Simulation summary

compound & space group & case & theory & remark & result \\
\hline
orthorhombic ordered PbMg$_3$Se$_2$Te$_{1.5}$S$_{0.5}$ & Fmm2, orthorhombic & -2% equibiaxial strain in (001) & CHGNet 0.3.0 (machine-learned potential) & - & energy relative to the unstrained cell 1.195 meV/atom; mean in-plane stress, positive in tension -0.311 GPa \\
trigonal barium zinc oxide (BaZnO$_2$) & P3$_1$21, trigonal & ε_[0001] = -2.4%, uniaxial & r2SCAN+SOC & - & energy relative to the unstrained cell 2.778 meV/atom; uniaxial stress, positive in tension -2.211 GPa \\
orthorhombic Ti$_5$Pb & Cmmm, orthorhombic & -0.5% equibiaxial strain in (001) & EAM (force field) & doubtful: it relaxed to a cell whose proportions differ from the given one's by over 8% & energy relative to the unstrained cell 0.233 meV/atom; mean in-plane stress, positive in tension -0.369 GPa \\
monoclinic Cs$_4$AuCuAs$_2$ & C2/m, monoclinic & uniaxial ε_[100] = +1.5%, ε$_⊥$ = 0 & DFT (r2SCAN) & - & energy relative to the unstrained cell 0.773 meV/atom; uniaxial stress, positive in tension 0.448 GPa \\